Simulation summary

DFT (r2SCAN) run on tetragonal Mg2PdIn8 (P4/mmm, tetragonal) (remark: metallic, and in good metals electrons carry most of the heat) finished: Pugh's ratio B/G = 4.06, P-wave velocity VP = 3.18 km/s, transverse sound velocity = 1.37 km/s, mean acoustic wave velocity = 1.55 km/s, Debye temperature = 161 K, lower limit of lattice thermal conductivity = 0.40 W/m-K